Computed values

formula & system & theory & longest distance from S to its first shell of neighbours [Å] & strain normal to the (010) plane [%] \\
\hline
cyclododecasulfur (S) & under biaxial strain of +1.6% in the (010) plane & r²SCAN+D3(BJ) & 2.053 & -0.546 \\